Computed values

Task: estimate the r²SCAN result for Al3ScN4 (Pmn2_1).
Answer: unit cell volume 180.5 Å³, number of formula units Z 2 and volume per atom 11.28 Å³

Q: What does r²SCAN give for KCuZnF6 (R-3m)?
A: The unit cell volume (hexagonal axes, 54 atoms) is 716.0 Å³ and the volume per atom is 13.26 Å³.

Task: estimate the HSE06 result for LuLiO2 (Pbca).
Answer: unit cell volume (Z = 8) 373.4 Å³ and volume per atom 11.67 Å³

Task: estimate the r²SCAN result for Mg2Fe3Ni9P7 (P-6).
Answer: volume of the unit cell (Z = 1) 246.3 Å³